Calculations on ZnFeCrO4 [Imma] (at 600 K) with r²SCAN+U yield a frequency ω at which the normalized cumulative κL of 100 nm grains reaches 50% of 93 cm⁻¹ and a frequency ω at which the normalized cumulative κL of 100 nm grains reaches 90% of 255 cm⁻¹.
With r²SCAN shifted to the HSE06 gap, we obtain for K5IrO6 [C2/m] a refractive index in the long-wavelength limit of 2.45, an electronic dielectric constant of 6.03, an optical constant n at 589 nm of 2.08, a long-wavelength birefringence of 0.507, a birefringence at 589 nm of 0.869 and a photon energy at which the direct absorption coefficient reaches 1 μm⁻¹ of 1.39 eV.
With r2SCAN meta-GGA, we obtain for γ-Pb3V2O8 a magnetic moment per atom of 0.00 μ_B/atom.
Calculations on Sm on the Ge site in layered monoclinic GeS2 (site 4e at 0.17 0.69 0.78) with HSE06 hybrid DFT (remark: further charges may be stable; 4f levels left out) yield a (+1/+3) defect level above the top of the valence band of 0.85 eV, a (+1/+3) defect level below the bottom of the conduction band of 2.61 eV, a (-1/+1) defect level above the top of the valence band of 1.10 eV and a (-1/+1) defect level below the bottom of the conduction band of 2.37 eV.